Simulation summary

vanadium antimonate (VSbO4) [No. 15] / DFT (r2SCAN) / ρ: 4.94 g/cm³ / E_coh: 5.11 eV/atom; vs observed: VSbO4 (P42/mnm): density 5980 kg/m³
Bi2IrO6 [No. 7] / DFT (r2SCAN) / ρ: 10 g/cm³